crystal; symmetry; method; remark; result
PdSe; Fm-3m; hybrid DFT (HSE06); doubtful: it includes the strain energy of another functional's geometry; energy relative to the R-3m structure -7.34 meV/atom
Ba4Fe4O11; Amm2; DFT (r2SCAN); -; volume 13.2 Å³/atom
melt-quenched amorphous Pb0.29Zn0.17La0.1Te0.44O1.49; -; r²SCAN+rVV10; a learned potential made the glass; "harmonic heat capacity (500 K) 0.347 J/(g K); harmonic heat capacity (600 K) 0.355 J/(g K)"
AsGaMg2N4; Pmn21; hybrid DFT (HSE06); -; "lattice thermal conductivity along a at 300 K by the Boltzmann equation in HSE06 68.55 W/(m K); lattice thermal conductivity along b at 300 K by the Boltzmann equation in HSE06 46.79 W/(m K); lattice thermal conductivity along c at 300 K by the Boltzmann equation in HSE06 67.66 W/(m K); free path beyond which half of the heat is carried at 300 K by the Boltzmann equation in HSE06 293.8 nm; mean lattice thermal conductivity with one isotope of each element at 300 K by the Boltzmann equation in HSE06 63.10 W/(m K); share of the heat-carrying phonons' scattering that is by four-phonon collisions at 300 K by the Boltzmann equation in HSE06 2.1 %"